Simulation summary

Within r2SCAN+rVV10, P21/m Zn3Mo2O9(10-2) on C2/c ZnSiO3(110) is found to have a work of separation (WoS) of 0.95 J/m^2, a smallest cross-interface atomic separation of 1.89 angstrom and an interface dipole Δ of -0.50 eV.

trigonal IrGe4(10-11) on a cubic NiAl(110) substrate was studied in r2SCAN+rVV10, where its work of separation (WoS) equals 2.14 J/m^2, its smallest cross-interface atomic separation equals 2.30 angstrom and its contact potential difference Φ(film) − Φ(substrate) equals -0.28 eV.

P-4m2 InGaAs2(100) [zincblende (110)] on Pnnm CaCl2(110) was studied in r2SCAN+rVV10, where its work of separation (WoS) equals 0.38 J/m^2, its smallest cross-interface atomic separation equals 2.44 angstrom and its interface dipole Δ equals -0.31 eV.

hexagonal BN(0001) on a rhombohedral CdCl2(0001) substrate was studied in r2SCAN+rVV10, where its work of separation (WoS) equals 0.258 J/m^2, its smallest cross-interface atomic separation equals 3.38 angstrom and its interface dipole Δ equals -0.0352 eV.